First-principles data

[r²SCAN] Hf2NbC (space group R-3m): net magnetic moment = 0.00 μB per formula unit
[r2SCAN+U] tetragonal Cs2MnCl5 (space group P4/mmm): magnetic moment per formula unit = 0.00 μB
[GGA-PBE] tetragonal Ta2VB2 (space group P4/mbm): total spin moment = 0.00 μB per formula unit
[GGA-PBEsol] Co4AgZn5 (space group C2221): total spin moment per formula unit = 4.88 μB
[r²SCAN] triclinic MnC18N5H16O4 (space group P-1) (remark: other calculations of this phase find no net moment): magnetic moment per formula unit = 4.00 μB
[r²SCAN] Mn2ZnAs2 (space group P42/nmc): magnetic moment per formula unit = 0.00 μB
[r²SCAN] Sc8Ti9RhB36 (space group R-3m): total magnetic moment = 0.00 μB/formula unit
[vdW-DF2] tetragonal MnMoO4 (space group P4/nbm) (remark: not the ground state): total spin moment per formula unit = 5.00 μB